Computed values

Q: What does DFT-r2SCAN give for ZnSc4N3 (#194)?
A: The average partial charge on zinc by Bader partitioning is -1.18 e, the average partial charge on scandium by Bader partitioning is 1.74 e and the average partial charge on nitrogen by Bader partitioning is -1.92 e.

Task: estimate the r2SCAN+rVV10 result for RaPb5S6 (#12).
Answer: average partial charge on radium by Bader partitioning 1.49 e, average partial charge on lead by Bader partitioning 1.04 e and average partial charge on sulfur by Bader partitioning -1.12 e

Task: estimate the r2SCAN+rVV10 result for C6H4FeN3O4S (P-1).
Answer: average partial charge on iron by Bader partitioning 1.06 e, average partial charge on carbon by Bader partitioning 0.02 e, average partial charge on oxygen by Bader partitioning -0.46 e, average partial charge on nitrogen by Bader partitioning 0.17 e, average partial charge on hydrogen by Bader partitioning 0.11 e and average partial charge on sulfur by Bader partitioning -0.28 e

Task: estimate the r2SCAN+rVV10 result for C17H10FN3O2 (#2).
Answer: average partial charge on carbon by Bader partitioning 0.22 e, average partial charge on hydrogen by Bader partitioning 0.10 e, average partial charge on oxygen by Bader partitioning -1.19 e, average partial charge on nitrogen by Bader partitioning -0.54 e and average partial charge on fluorine by Bader partitioning -0.70 e